When the (101) surface of Ru3Si in P4/mmm is calculated with DFT (r2SCAN), the surface formation energy is 2.56 J m-2.

When NiCo2Fe(221) in P4/mmm is calculated with DFT (r2SCAN), the surface formation energy is 2.59 J m-2.

We ran r2SCAN+rVV10 on ScY3S6(30-1) in P21/m and found that its surface formation energy is 0.87 J m-2.

When Hf3AlN5(2-1-11) in P-31m is calculated with DFT (r2SCAN) (remark: may be polar), the surface formation energy is 1.24 J m-2.

We ran r2SCAN+rVV10 on TiIn2HgS6(001) in I41/amd and found that its surface formation energy is 0.34 J m-2.

We ran r2SCAN+rVV10 on the (011) surface of LiPbP3O9 in P-1 and found that its surface formation energy is 0.47 J m-2.

We ran DFT (r2SCAN) on ZnAgKSiO4(010) in Pc and found that its surface formation energy is 0.64 J m-2.

When Ni5Ge(001) in C2/m (outermost layer half a layer of Ge, subsurface Ni) is calculated with DFT (r2SCAN), the surface formation energy is 2.00 J m-2.

We ran hybrid DFT (HSE06) on PdRhTi4(101) in P4/mmm (film thickness 11.6 Å) (remark: doubtful: it includes the strain energy of another functional's geometry) and found that its surface formation energy is 2.33 J m-2.

When Zr2In2AgRbF16(100) in P-1 is calculated with DFT (r2SCAN), the surface formation energy is 0.40 J m-2.

We ran vdW-DF2 on Cu2GeO3(010) in Cc (film thickness 5.3 Å) (remark: doubtful: it includes the strain energy of another functional's geometry) and found that its surface formation energy is 0.69 J m-2.

We ran DFT (r2SCAN) on Au6PtBa12(01-12) in R-3 and found that its surface formation energy is 0.41 J m-2.

We ran r2SCAN+rVV10 on CdCu2GeTeS3(001) in Cm (remark: may be polar) and found that its surface formation energy is 0.94 J m-2.

We ran DFT (r2SCAN) on Fe3Ge4(20-1) in C2/m (outermost layer Ge, subsurface Ge and Fe) and found that its surface formation energy is 1.14 J m-2.

When CuLiGe(10-11) in P-6m2 is calculated with DFT (r2SCAN), the surface formation energy is 0.71 J m-2.

We ran hybrid DFT (HSE06) on the (111) surface of K2IrBr6 in Fm-3m (5.9 Å film) (remark: doubtful: it includes the strain energy of another functional's geometry) and found that its surface formation energy is 0.06 J m-2.

When IrSiTe(100) in P21/c (film thickness 5.8 Å) is calculated with revTPSS (remark: doubtful: it includes the strain energy of another functional's geometry), the surface formation energy is 0.92 J m-2.

We ran DFT (r2SCAN) on the (10-12) surface of NaSr2Ta3O9 in P-3c1 and found that its surface formation energy is 1.42 J m-2.

We ran r2SCAN+rVV10 on AlInTe2(310) in I-42d (remark: perhaps lowered by a distortion) and found that its surface formation energy is 0.32 J m-2.

We ran DFT (r2SCAN) on InSeO4H(01-1) in P-1 and found that its surface formation energy is 0.38 J m-2.

When Ni2PrCaO6(010) in Pmn21 is calculated with DFT (r2SCAN), the surface formation energy is 1.31 J m-2.

When FeSc6Se2(10-10) in P-62m (film thickness 12.7 Å) is calculated with DFT (r2SCAN), the surface formation energy is 0.66 J m-2.

We ran DFT (r2SCAN) on dihafnium silicide(013) in Pnma and found that its surface formation energy is 2.05 J m-2.

We ran DFT (r2SCAN) on Cu3Bi2O8(100) in P21/c (outermost layer O, subsurface O and Bi) and found that its surface formation energy is 0.69 J m-2.

We ran DFT (r2SCAN) on the (301) surface of Ta2CrB2 in P4/mbm (no spin) and found that its surface formation energy is 3.89 J m-2.

When the (110) surface of Sr23Hf4SnO32 in Cmmm is calculated with DFT (r2SCAN), the surface formation energy is 0.58 J m-2.

When PdSr2O3(101) in Pmm2 is calculated with r2SCAN+rVV10, the surface formation energy is 1.18 J m-2.

We ran DFT (r2SCAN) on the (111) surface of Gd3ScO in Pm-3m (ending in half a plane of O over Gd3Sc) and found that its surface formation energy is 1.04 J m-2.

When SnGaCdSb3(013) in Imm2 is calculated with r2SCAN+rVV10, the surface formation energy is 0.51 J m-2.

When Ir15TbLa16O48(01-1) in P1 is calculated with DFT (r2SCAN) (remark: may be polar), the surface formation energy is 1.33 J m-2.

When the (120) surface of CdBeTe2 in Pna21 is calculated with r2SCAN+rVV10, the surface formation energy is 0.41 J m-2.

When Al2HfGe(110) in I4/mmm is calculated with DFT (r2SCAN), the surface formation energy is 1.29 J m-2.